First-principles data

compound; space group; functional; colour CIELAB (L*); colour CIELAB (a*); colour CIELAB (b*); colour CIELAB (C*)
orthorhombic CaY4Sb5; Immm; r²SCAN+rVV10; 62; 3; -2; 4
tetragonal KHgIn3; I4mm; DFT (r2SCAN); 83; -4; 7; 8
tetragonal BaZn2Ga6; P4/mmm; DFT (r2SCAN); 89; 0.00; -2; 2
TaCuGaAl; Pmmm; DFT (r2SCAN); 74; 0.00; 0.00; 0.00
tetragonal Sr3Au2; P4/mbm; DFT (r2SCAN); 84; 1; 9; 9
CaNi4In2; I4/mcm; DFT (r2SCAN); 77; -1; 8; 8
orthorhombic Ti2NiRh2; Cmc21; DFT (r2SCAN); 80; 0.00; 0.00; 0.00
La2Al3Ge4; Cmce; DFT (r2SCAN); 82; 1; -1; 2
Ni3Ga; I4/mmm; DFT (r2SCAN); 85; -1; 7; 7
orthorhombic W3NiB3; Cmcm; DFT (r2SCAN); 79; 0.00; 2; 2
hexagonal LaZnAsN; P63mc; DFT (r2SCAN); 52; 18; 14; 23
Sc4GaSnN; Cmcm; DFT (r2SCAN); 72; 1; 2; 3
hexagonal Sc2WAl3; P63/mmc; DFT (r2SCAN); 78; 1; -2; 2
monoclinic AgZn5Al; C2/c; DFT (r2SCAN); 90; 0.00; -2; 2
orthorhombic LaMg2InSn; Cmcm; DFT (r2SCAN); 83; 0.00; 3; 3
tetragonal CaMg8Cu4; I4/mmm; DFT (r2SCAN); 89; 1; 6; 6